ZnGeO3 (space group C2/c), at 300 K; r²SCAN; cubic forces at classical thermal displacements percent of harmonic 15; four phonon percent of heat carrying phonons scattering 11; tunnelling percent of conductivity 11
Y3LuO6 (space group C2, no. 5), 300 K; r²SCAN; cubic forces at classical thermal displacements percent of harmonic 14; four phonon percent of heat carrying phonons scattering 2; tunnelling percent of conductivity 5